Simulation summary

InPtTi₆(111) slab (No. 200) / r²SCAN / E_vac − EF: 3.58 eV
As₅Mn₂Pr₄ (No. 164) / r²SCAN / cell volume per atom: 25.3 Å^3/atom